First-principles data

r²SCAN+rVV10 run on monoclinic RbGa₃S₅ (P2₁/c, monoclinic) finished: bulk modulus K = 23 GPa
r²SCAN + SOC run on orthorhombic Ba₂HfO₄ (Pbam, orthorhombic), hole transport finished: Seebeck coefficient (1e+18 cm⁻³ doping, 900 K) = 834 uV/K, Seebeck coefficient (1e+19 cm⁻³ doping, 900 K) = 636 uV/K, Seebeck coefficient (1e+20 cm⁻³ doping, 900 K) = 438 uV/K, Seebeck coefficient (1e+21 cm⁻³ doping, 900 K) = 242 uV/K